First-principles data

Within TM, SnSb2Te4 in R-3m (at 6 GPa) is found to have a calculated band gap of 0.0 eV.

Within r2SCAN, In2AuHf3 in P4/mmm is found to have a plasma frequency of 4.56 eV, a rms Fermi velocity of 5.53 ×10⁵ m/s, a resistivity times mean free path of 13.6 ×10⁻¹⁶ Ω m², a lowest plasma frequency of 4.10 eV, a highest plasma frequency of 4.77 eV and a resistivity times mean free path along best axis of 11.9 ×10⁻¹⁶ Ω m².

AuPdSr in Imma was studied in r2SCAN, where its unscreened plasma energy of free electrons equals 3.78 eV, its least unscreened plasma energy over polarisations equals 3.46 eV, its lowest plasmon equals 21.61 eV, its plasmonic quality −ε1/ε2 at 633 nm equals 0.32, its sunlight absorbed by an opaque piece equals 39 % and its daylight through a 10 nm film equals 29 %.

Within LDA, Ni2Cu3Al3 in P-62m is found to have a density of states within about 0.2 eV of the Fermi level of 0.300 states/eV per atom.

Within rVV10, ScLu3C2Cl4 in Pm (remark: doubtful: it relaxed to a cell whose proportions differ from the given one's by over 8%) is found to have a volume of 20 Å³ per atom.

Within r2SCAN, PtIrTiMg in I-4m2 is found to have a colour CIELAB (L*) of 78, a colour CIELAB (a*) of 0.00, a colour CIELAB (b*) of 2 and a colour CIELAB (C*) of 2.

Ba4TiN4 in P-1 was studied in r2SCAN, where its elastic constant (C45) equals -1.1 GPa, its elastic constant (C46) equals 0.3 GPa and its elastic constant (C56) equals -1.2 GPa.

C4H4N6 in Fdd2 was studied in r2SCAN+rVV10, where its mean electron mass equals 6.00 electron masses.